{"compound": "zinc-blende CuCl", "space_group": "F4̄3m", "method": "r²SCAN", "shear modulus [GPa]": 9, "Young's modulus [GPa]": 26, "expt.": "shear modulus = 8.9 GPa, Young's modulus = 24.8 GPa"}
{"compound": "monoclinic Cu₃CrP₄O₁₆", "space_group": "Pm", "method": "r²SCAN+U", "magnetisation [T]": 0.12}
{"compound": "rhombohedral RuNa₄H₆", "space_group": "R3̄c", "system": "Re substitutional on Ru (Re_Ru), 1 in 4", "method": "r²SCAN", "remark": "doubtful: the run may have ended in a false, metastable or unconverged electronic or spin state", "substitution energy [eV]": 2.23}
{"compound": "rhombohedral InBiF₆", "space_group": "R3̄", "system": "(112̄0) surface, 11.7 Å film", "method": "HSE", "surface electron affinity [eV]": 3.85}
{"compound": "amorphous (In₂O₃)₀.₄₆(SnO₂)₀.₅₄", "method": "r²SCAN+rVV10", "remark": "a learned potential made the glass", "Cahill-Pohl minimum thermal conductivity at 300 K [W/(m K)]": 0.92, "Cahill-Pohl minimum thermal conductivity at high temperature [W/(m K)]": 1.0, "longitudinal speed of sound [km/s]": 5.09, "transverse speed of sound [km/s]": 2.57}
{"compound": "delafossite PtCoO₂", "method": "r²SCAN", "states at Fermi level with spin-orbit coupling [per eV per atom]": 0.10, "cohesive energy with spin-orbit coupling [eV/atom]": 4.94}
{"compound": "cubic YZn(110)/α-BaCu₂S₂(001) interface", "method": "r²SCAN+rVV10", "remark": "this method failed a lab check: work of separation", "work of separation [J/m²]": 2.71}
{"compound": "tetragonal TiHfSi", "space_group": "P4/nmm", "system": "+0.8% uniaxial strain along [110]", "method": "TM", "density of states within about 0.2 eV of the Fermi level [states/eV per atom]": 0.819, "energy relative to the unstrained cell [meV/atom]": 0.701, "uniaxial stress, positive in tension [GPa]": 1.962}
{"compound": "hexagonal BiSn₅", "space_group": "P6/mmm", "method": "r²SCAN", "colour CIELAB (L*)": 93, "colour CIELAB (a*)": -2, "colour CIELAB (b*)": -4, "colour CIELAB (C*)": 4}
{"compound": "Zn5Co19O32", "space_group": "R3m", "method": "HSE", "calculated band gap [eV]": 3.49}
{"compound": "tetragonal BeSiSb₂", "space_group": "I4̄2d", "method": "HSE06 + SOC", "undoped conductivity over relaxation time (a, 600 K) [×10¹⁸ per Ω m s]": 0.0040, "undoped conductivity over relaxation time (a, 900 K) [×10¹⁸ per Ω m s]": 0.080, "undoped conductivity over relaxation time (c, 600 K) [×10¹⁸ per Ω m s]": 0.0033, "undoped conductivity over relaxation time (c, 900 K) [×10¹⁸ per Ω m s]": 0.068}
{"compound": "tetragonal VGdO₄", "space_group": "P4/nbm", "system": "at 300 K", "method": "r²SCAN", "median free path (heat carriers) [nm]": 27, "median speed (heat carriers) [km/s]": 2.9, "median lifetime (heat carriers) [ps]": 7.1}